Formula & Symmetry & System & Method & Average isomer shift relative to CaSnO$_3$ or SnO$_2$ [mm/s] \\
\hline
Cu4 Sn4 Tm3 & Immm & recoil-free γ-ray resonance absorption by tin-119 & r2SCAN & 1.65 \\
BaSn2 & P63/mmc & 119Sn Mössbauer spectrum & r2SCAN & 2.18 \\
MgNi2Sn4 & R-3m & 119Sn Mössbauer spectrum & r2SCAN & 1.91 \\
Bi3 Sb1 Sn3 & P-1 & recoil-free γ-ray resonance absorption by tin-119 & r2SCAN+rVV10 & 2.49 \\
Sr2Rh4Sn3As & P-4m2 & 119Sn Mössbauer spectrum & r2SCAN & 1.77 \\
La1 Li1 Sn2 & Cmcm & recoil-free γ-ray resonance absorption by tin-119 & r2SCAN & 2.00 \\
Ru1 Sc1 Sn2 & I4/mmm & recoil-free γ-ray resonance absorption by tin-119 & r2SCAN & 2.11 \\
O8 Sn3 Ti1 & Immm & recoil-free γ-ray resonance absorption by tin-119 & r2SCAN & 0.05 \\